Computed values

Within DFT (PBEsol), Mo2 Ta1 Zr1 (Fm-3m) is found to have a lowest optical phonon at the zone centre (negative if imaginary) of 176.0 cm⁻¹, a mean linear thermal expansion coefficient at 300 K of 6.829 10⁻⁶/K, a mean Grüneisen parameter at 300 K of 1.746, a heat capacity at constant pressure at 300 K of 98.88 J/(mol K) and an entropy at 298.15 K of 137.24 J/(mol K). ThCr2Si2-type LaIr2Si2 was studied in ab initio molecular dynamics (r2SCAN, at a learned potential's melting point), where its heat of fusion by ab initio dynamics equals 206.0 kJ/mol, its change of volume on melting equals 10.0 %, its volume of the crystal at the calculated melting point, by ab initio dynamics equals 18.86 Å³ per atom, its density of the melt at the calculated melting point, by ab initio dynamics equals 9.28 g/cm³ and its density of states at the Fermi level of the melt at the calculated melting point, by ab initio dynamics equals 0.53 per eV and atom.